DFT results

With DFT (r2SCAN), we obtain for Cu2ZnSiS2Te2 (space group Fmm2) a cell volume V of 705.1 Å³ and a number of atoms in the cell of 32.
With r2SCAN+rVV10, we obtain for In7AlAs8 (space group P3m1, trigonal) a cell volume V of 437.8 Å³ and a number of formula units Z of 1.
With DFT (r2SCAN), we obtain for CsCl-type CaPd a cell volume V (Z = 1) of 43.02 Å³ and a volume per atom of 21.51 Å³.
With DFT (LDA), we obtain for cubic GeSe a cell volume V of 168.1 Å³ and a number of formula units Z of 4.
With DFT-PBE, we obtain for HfNiSi2 (space group P4/mmm, tetragonal) a cell volume V (4 atoms) of 57.40 Å³.
Calculations on Na2CdSnSTe3 (space group Cm, monoclinic) with DFT-PBEsol yield a cell volume V (16 atoms) of 511.2 Å³.
Calculations on HfGeN2 (space group P4/mmm, tetragonal) with DFT-PBEsol yield a cell volume V of 46.15 Å³, a number of formula units Z of 1 and a volume per atom of 11.54 Å³.
With DFT-PBEsol, we obtain for cubic CdTe a cell volume V of 273.7 Å³, a number of formula units Z of 4 and a volume per atom of 34.21 Å³.
Calculations on Zn3CdTeSe2S (space group Cm, monoclinic) with Stillinger-Weber (force field) yield a cell volume V of 394.6 Å³ and a number of formula units Z of 2.
Calculations on Heusler Co2FeGa with r2SCANh yield a cell volume V of 183.0 Å³, a number of formula units Z of 4 and a volume per atom of 11.44 Å³.
Calculations on Mg3Cd3SSe5 (space group Cm, monoclinic) with PBEsol+D3(BJ) yield a cell volume V (24 atoms) of 626.6 Å³.
Calculations on Rb2NiO2 (space group I4/mmm, tetragonal) with DFT-PBEsol yield a cell volume V (10 atoms) of 220.8 Å³.
Calculations on Tl2Cu2TeO6 (space group C2/m, monoclinic) with DFT (r2SCAN) yield a cell volume V of 333.7 Å³, a number of atoms in the cell of 22 and a volume per atom of 15.17 Å³.
With BLYP+D3(BJ), we obtain for moschelite (HgI) (remark: doubtful: it relaxed to a cell whose proportions differ from the given one's by over 8%) a cell volume V (8 atoms) of 249.6 Å³.
Calculations on Ba2Ag4O3 (space group Immm) with DFT (r2SCAN) yield a cell volume V of 2621 Å³, a number of formula units Z of 16 and a volume per atom of 18.20 Å³.
With MACE-MPA-0 (machine-learned potential), we obtain for TiW2CrCo8 (space group P3m1, trigonal) a cell volume V of 144.5 Å³ and a number of formula units Z of 1.
Calculations on TiNbMoB2 (space group Pmc2_1, orthorhombic) with DFT (r2SCAN) yield a cell volume V of 118.3 Å³, a number of atoms in the cell of 10 and a volume per atom of 11.83 Å³.
Calculations on HfVO4 (space group Cmmm, orthorhombic) with DFT-PBEsol yield a cell volume V (Z = 2) of 133.0 Å³ and a volume per atom of 11.09 Å³.
Calculations on Sr2PtCo3 (space group R-3m) with hybrid DFT (HSE06) yield a cell volume V (hexagonal axes) of 366.3 Å³, a number of atoms in the cell of 18 and a volume per atom of 20.35 Å³.
With MACE-MPA-0 (machine-learned potential), we obtain for HfTi2C (space group Cmmm) a cell volume V (Z = 2) of 124.4 Å³ and a volume per atom of 15.55 Å³.
With DFT (r2SCAN), we obtain for Y10In3Te3 (space group P-62m, hexagonal) a cell volume V (16 atoms) of 452.0 Å³ and a volume per atom of 28.25 Å³.
Calculations on Bi3MnO6 (space group Cmc2_1, orthorhombic) with r2SCAN+U yield a cell volume V (Z = 4) of 597.2 Å³.
With DFT (r2SCAN), we obtain for Hf2BBi2 (space group P-3m1) a cell volume V of 119.3 Å³, a number of formula units Z of 1 and a volume per atom of 23.86 Å³.
With DFT-PBE, we obtain for Mg4HfSnO8 (space group P2/m, monoclinic) a cell volume V of 161.2 Å³ and a number of atoms in the cell of 14.